First-principles data

## ordered Ta$_{0.5}$Nb$_{0.5}$P [Pc]
DFT (r2SCAN) results
remark: doubtful: it includes the strain energy of another functional's geometry
mixing energy relative to NbP and TaP in the I41md structure: -1.428 meV atom⁻¹